Calculated properties

| Crystal | Symmetry | System | Functional | Result |
|---|---|---|---|---|
| PdAl12 | Cmmm | compare: mixture | RPBE against the same mixture | ΔE<sub>RPBE</sub> vs. competing-phase mixture 32 meV/atom |
| InEuLiS<sub>3</sub> | Cmcm | - | r2SCAN+rVV10 | cell volume per atom 20.1 Å^3/atom |
| Rh<sub>2</sub>LaB<sub>2</sub>C | I4/mmm | - | r2SCAN meta-GGA | ρ<sub>0</sub> × λ (∥ c) 21.79 10⁻¹⁶ Ω m² |
| TiAg<sub>2</sub>Cl<sub>6</sub> | P4<sub>2</sub>/mnm | - | r2SCAN+U+rVV10 | E<sub>f</sub> -1.21 eV per atom |